Calculations on In2TlKI4 (P2/m) with r2SCAN+rVV10 yield a valence-band separation Ev1 − Ev2 of 0.91 eV. Calculations on C8H13NO3 (P-1) with r2SCAN+rVV10 yield a valence-band separation Ev1 − Ev2 of 0.02 eV. With r2SCAN+rVV10, we obtain for C14H17N5 (P-1) a valence-band separation Ev1 − Ev2 of 0.02 eV. Calculations on CsLiSnSe2 (C2/m) with r2SCAN+rVV10 yield a valence-band separation Ev1 − Ev2 of 0.32 eV. With r²SCAN, we obtain for AlAsO4 (Cmmm) a valence-band separation Ev1 − Ev2 of 0.72 eV. With r²SCAN, we obtain for K2NiF4-type SnSr2O4 (I4/mmm) a valence-band separation Ev1 − Ev2 of 0.26 eV. Calculations on Ba2GeTe5 (Cm) with r2SCAN+rVV10 yield a valence-band separation Ev1 − Ev2 of 0.70 eV. With r2SCAN+rVV10, we obtain for NaKCs2S2 (Ibam) a valence-band separation Ev1 − Ev2 of 0.00 eV.